* TaWMo$_{4}$ (space group #164): rSCAN average DOS within approximately ±0.2 eV of the Fermi level 0.445 states/eV per atom